Q: What does DFT-r2SCAN give for orthorhombic RbOH·H2O [Cmc21, #36]?
A: The constant-volume heat capacity at 50 K is 29.4 J/(mol K), the constant-volume heat capacity at 100 K is 50.4 J/(mol K), the constant-volume heat capacity at 200 K is 69.0 J/(mol K), the constant-volume heat capacity at 298 K is 81.6 J/(mol K), the constant-volume heat capacity at 600 K is 105.0 J/(mol K) and the constant-volume heat capacity at 1000 K is 121.8 J/(mol K).

Q: What does DFT-r2SCAN give for monoclinic Y2CoCu [P21/m, #11]?
A: The energy above hull (E_hull) is 65 meV per atom, the cohesive energy (E_coh) is 4.33 eV/atom, the N(E_F) is 0.71 per eV per atom, the bare Sommerfeld coefficient is 6.72 mJ/(mol K²) and the D_calc is 5.88 g cm⁻³.